Calculated properties

Calculations on monoclinic C4H8Cl4O2Re (space group C2/c) with r2SCAN+rVV10 yield a formation energy of -0.54 eV/atom.

Calculations on tetragonal CoPt (space group P4/nmm) (keeping the RuPt lattice) with DFT (LDA) yield a net magnetic moment of 1.02 μB/atom. In the lab, unstrained CoPt (tetragonal, P4/mmm) shows a saturation moment per atom of 1.18 μB.

With r2SCAN+SOC, we obtain for FeTi4S8 (space group C2/m) a spin magnetisation of 0.12 T.

Calculations on a W (110)/BaO (001) (rock salt type) stack with r2SCAN+rVV10 with HSE06 band edges yield an electron barrier of 0.554 eV.

With DFT (r2SCAN), we obtain for triclinic K7(P6O18)(NO3)·H2O (space group P1) a gap slope with pressure of 6.2 meV/GPa, a theoretical gap slope with log volume of -0.17 eV, a theoretical least direct gap slope with log volume of -0.09 eV and a hydrostatic bulk modulus of 28.0 GPa.

Calculations on orthorhombic BaNdGaO4 (space group P212121) with DFT (r2SCAN) yield an elastic constant (C44) of 57.0 GPa, an elastic constant (C55) of 67.8 GPa and an elastic constant (C66) of 34.3 GPa.

With DFT (r2SCAN), we obtain for the (001) surface plane of orthorhombic Mn4Fe3Al (space group Immm) an adsorption energy of F by r2SCAN of -1.591 eV.

Calculations on Sr3InAlSn2 (space group Imm2) with DFT (r2SCAN) yield an elastic constant (C11) of 92.4 GPa, an elastic constant (C12) of 16.3 GPa, an elastic constant (C13) of 20.8 GPa, an elastic constant (C22) of 61.7 GPa, an elastic constant (C23) of 17.6 GPa and an elastic constant (C33) of 83.3 GPa.

Calculations on In_Cu in tetragonal ordered CuIn0.5Ga0.5S2 (space group I-4) (multiplicity 2, Wyckoff letter c, fractional position 0, 0.5, 0.25) with r2SCAN with HSE06 band edges yield a unpaired electrons (charge +2) of 0.00, a unpaired electrons (charge +1) of 1 and a unpaired electrons (charge 0) of 0.00.

Calculations on orthorhombic ScMgPt2 (space group Cmmm) with DFT (r2SCAN) yield a field gradient Vzz (Sc) of 1.59 ×10²¹ V/m², a field gradient's asymmetry (Sc) of 0.34, a quadrupole coupling size (Sc) of 8.44 MHz, a highest NQR line (Sc) of 1.79 MHz, a field gradient Vzz (Mg) of -0.36 ×10²¹ V/m² and a field gradient's asymmetry (Mg) of 0.39.

Calculations on MoSiO2 (space group P3m1) (at 2 GPa) with DFT (r2SCAN) yield a density of states within about 0.2 eV of the Fermi level of 0.294 states/eV per atom and a mean Fermi velocity of 5.978 10⁵ m/s.

With DFT (r2SCAN), we obtain for tetragonal Ba4AuIn2 (space group I4/mmm) an electrons per atom (filled shells, In 5p) of 2.8 and a band centre from the Fermi level (filled shells, In 5p) of -0.93 eV.

With DFT (r2SCAN), we obtain for tetragonal Ti5MoMn4 (space group P4/mmm) a largest spin moment within a sphere of 3.12 μB.

Calculations on tetragonal BaPd2H4 (space group I41/a) with DFT (r2SCAN) yield a resistivity times mean free path along worst axis of 37.8 ×10⁻¹⁶ Ω m².

With DFT (r2SCAN), we obtain for TiMoCo10 (space group R-3) (remark: doubtful) a density of states within about 0.4 eV of the Fermi level of 0.938 states/eV per atom, a spin polarisation near the Fermi level of -51.32 % and a largest spin moment on one atom of 1.550 μB.

With DD-RSH-CAM, we obtain for interstitial H in Y3ScO6 (space group Cmc21) a transition level above valence band (+1/-1) of 4.35 eV and a transition level below conduction band (+1/-1) of 2.43 eV.

Calculations on monoclinic Sr8AgN2 (space group C2/m) with r2SCAN+rVV10 yield a field gradient Vzz (Ag) of 7.41 ×10²¹ V/m², a field gradient's asymmetry (Ag) of 0.04, a field gradient Vzz (N) of 0.73 ×10²¹ V/m², a field gradient's asymmetry (N) of 0.75, a quadrupole coupling size (N) of 0.361 MHz and a highest NQR line (N) of 0.338 MHz.

With DFT (r2SCAN), we obtain for the (10-10) surface of ReBe2 (space group P63/mmc) (ending in 2 Be over Re2Be) a work function of 4.91 eV.

Calculations on p-type carriers in hexagonal RbLi2(BH4)3 (space group P6222) with r2SCAN+SOC yield a highest power factor over relaxation time (300 K) of 4.8 ×10¹⁰ W/(m K² s), a highest power factor over relaxation time (600 K) of 10 ×10¹⁰ W/(m K² s) and a highest power factor over relaxation time (900 K) of 14 ×10¹⁰ W/(m K² s).

With DFT (r2SCAN), we obtain for orthorhombic TaW3 (space group Immm) a highest phonon energy of 27 meV.

Calculations on Ba3Ge2Bi2 (space group Immm) with r2SCAN+rVV10 yield a states at the Fermi level per eV per atom of its element (Ba 5d) of 0.34, a states at the Fermi level per eV per atom of its element (Ge 4s) of 0.027, a states at the Fermi level per eV per atom of its element (Ge 4p) of 0.66, a states at the Fermi level per eV per atom of its element (Bi 6s) of 0.022 and a states at the Fermi level per eV per atom of its element (Bi 6p) of 0.19.

Calculations on tetragonal Ni2CuAl (space group I4/mmm) with hybrid DFT (HSE06) yield a density of states within about 0.2 eV of the Fermi level of 0.212 states/eV per atom, a mean Fermi velocity of 10.25 10⁵ m/s, a shear modulus (Hill average) of 77.32 GPa, a Young's modulus (Hill average) of 202.1 GPa, an elastic constant C11 of 262.9 GPa and an elastic constant C12 of 104.2 GPa.

Calculations on ScN (space group Fm-3m) with r2SCAN+rVV10 yield a theoretical band gap of 0.31 eV. Experimentally, ScN (Fm-3m) has a band gap of 0.9 eV.

With DFT (r2SCAN), we obtain for orthorhombic HoRhZn (space group Pnma) an interband ε2 (0.5 eV) of 70, an interband ε2 (0.75 eV) of 39, an interband ε2 (1 eV) of 36, an interband ε2 (1.25 eV) of 29, an interband ε2 (1.5 eV) of 25 and an interband ε2 (2 eV) of 22.